Simulation summary

Crystal, Symmetry, System, Theory, Remark, Result
Ta2Si (101)/Nb (110) interface, -, -, r2SCAN+rVV10, -, "work of separation (WoS) 4.50 J/m2; min(W_sep, 2γ_metal) 4.50 J/m2; equilibrium contact angle 36 degrees; vertical distance across the interface 1.90 angstrom"
tetragonal LiLa2AgO2S2, "P-4m2, tetragonal", -, r2SCAN shifted to the HSE06 gap, -, threshold energy for direct absorption of 1 per micrometer 3.38 eV; computed absorption edge offset above E_g 0.05 eV; threshold energy for direct absorption of 10 per micrometer 3.88 eV; optical absorption coefficient for vertical transitions at a wavelength of 589 nm 0.00 per μm; ideal solar cell efficiency for a 0.5 μm thick absorber with direct absorption only 1.8 %
TlGa2Al3As6, P3m1, -, GFN1-xTB (tight binding), -, min. optical phonon freq. at Γ (imag. as negative) 13.01 1/cm
KNa2RhH6, P-3m1, -, r2SCAN shifted to the HSE06 gap, -, threshold energy for direct absorption of 1 per micrometer 4.04 eV; computed absorption edge offset above E_g 0.16 eV; threshold energy for direct absorption of 10 per micrometer 5.00 eV; optical absorption coefficient for vertical transitions at a wavelength of 589 nm 0.00 per μm; ideal solar cell efficiency for a 0.5 μm thick absorber with direct absorption only 0.0 %
tetragonal ordered BaGa2.5Al1.5, "P-4m2, tetragonal", -, r2SCAN, -, formation enthalpy -0.42 eV per atom
GdH3, P63/mmc, +1% biaxial strain in the (0001) plane, PBEsol+SOC, -, DOS within ~0.2 eV of E_F 0.039 states/eV per atom; largest single-site spin moment (m_max) 6.758 μB; largest orbital moment magnitude on any atom 0.016 μB
triclinic BiFe2Si2O9, "P1, triclinic", -, HSE06, -, computed minimum direct band gap 2.28 eV; computed fundamental gap including spin–orbit effects 2.12 eV
monoclinic CaTa2O(P4O13)(P2O7), "C2/m, monoclinic", Vac_{Ca}, r2SCAN with HSE06 band edges, further charges may be stable, (4+/3+) thermodynamic transition level above the valence band edge 0.16 eV; (4+/3+) thermodynamic transition level below the conduction band edge 4.66 eV; (1-/2-) thermodynamic transition level above the valence band edge 2.73 eV; (1-/2-) thermodynamic transition level below the conduction band edge 2.08 eV